Computed values

When Nb6NiGa (Pm-3) is calculated with PBEsol, the unit cell volume (Z = 1) is 130.5 Å³.
When tetragonal LaNiZnGa2 (#119) is calculated with HSEsol, the volume of the unit cell is 180.9 Å³ and the number of atoms in the cell is 10.
When KNbO3 (R-3) is calculated with r2SCAN+D3(BJ), the cell volume V (hexagonal axes) is 449.4 Å³ and the number of formula units Z is 6.
When orthorhombic Ba4SSe3 (#47) is calculated with PET-MAD-S 1.6 (machine-learned potential), the unit cell volume is 285.3 Å³ and the number of formula units Z is 1.
We ran r2SCAN on Pd2Al (Pnma) and found that its conventional cell volume is 172.1 Å³ and its number of atoms in the cell is 12.
When InGa2BP4 (Cm) is calculated with r2SCAN, the conventional cell volume is 306.8 Å³, the number of atoms in the cell is 16 and the volume per atom is 19.18 Å³.
We ran PET-OMat-S (machine-learned potential) on rhombohedral YF3 (#167) (remark: doubtful) and found that its cell volume V (hexagonal axes, Z = 6) is 502.0 Å³.
When tetragonal Ga2AlBN4 (#111) is calculated with PET-OMat-S (machine-learned potential), the volume of the unit cell is 78.62 Å³ and the number of atoms in the cell is 8.
We ran r2SCAN on WMn2Pd9 (P4/mmm) and found that its cell volume (12 atoms) is 178.8 Å³.
We ran rev-vdW-DF2 on Ta3Ru (Immm) and found that its cell volume is 134.2 Å³ and its number of formula units Z is 2.
When Sc2Al3B3N8 (Pm) is calculated with MACE-MPA-0 (machine-learned potential), the unit cell volume is 152.7 Å³ and the number of atoms in the cell is 16.
We ran PBEsol on orthorhombic Ga3Al3P4As2 (#25) and found that its cell volume V (12 atoms) is 253.0 Å³.
When Ba3PtO4 (Cmm2) is calculated with HSEsol, the unit-cell volume is 1153 Å³, the number of atoms in the cell is 64 and the volume per atom is 18.01 Å³.
When tetragonal LaRuAl4Si2 (#123) is calculated with r2SCAN, the volume of the unit cell (Z = 1) is 145.8 Å³.
When Cu6V2SeS7 (R3m) is calculated with r2SCAN+rVV10, the volume of the conventional unit cell (hexagonal axes) is 924.0 Å³ and the number of atoms in the cell is 48.
When triclinic K2Si4O9 (#2) is calculated with r2SCAN, the unit cell volume is 474.0 Å³ and the number of formula units Z is 2.